First-principles data

r²SCAN + SOC run on MgCdS2 (Pmn21) finished: spin-orbit-induced spin splitting in the valence band = 2 meV, SOC-induced conduction-band spin splitting = 0.00 meV